* BaY2GeN4 in Cmcm, 600 K: r²SCAN frequency below which heat is carried in 100 nm grains (50%) 93 cm-1, frequency below which heat is carried in 100 nm grains (90%) 316 cm-1
* BaLaCuO4 in I4mm, 300 K: r²SCAN frequency below which heat is carried in 100 nm grains (50%) 72 cm-1, frequency below which heat is carried in 100 nm grains (90%) 295 cm-1
* RhTaO4 in I41md, 300 K: r²SCAN frequency below which heat is carried in 100 nm grains (50%) 118 cm-1, frequency below which heat is carried in 100 nm grains (90%) 263 cm-1
* Sr2TiO(PO4)2 in Cc, 300 K: r²SCAN frequency below which heat is carried in 100 nm grains (50%) 83 cm-1, frequency below which heat is carried in 100 nm grains (90%) 619 cm-1
* CoMnWO6 in P-31c, 300 K: r2SCAN+U frequency below which heat is carried in 100 nm grains (50%) 84 cm-1, frequency below which heat is carried in 100 nm grains (90%) 294 cm-1
* Y2Ag2SeS3 in Cm, at 300 K: r²SCAN frequency below which heat is carried in 100 nm grains (50%) 50 cm-1, frequency below which heat is carried in 100 nm grains (90%) 142 cm-1
* K3ScSi2O7 in P63/mmc, at 300 K: r²SCAN frequency below which heat is carried in 100 nm grains (90%) 369 cm-1
* CaInAlS4 in Cmcm, at 600 K: r²SCAN frequency below which heat is carried in 100 nm grains (50%) 54 cm-1, frequency below which heat is carried in 100 nm grains (90%) 171 cm-1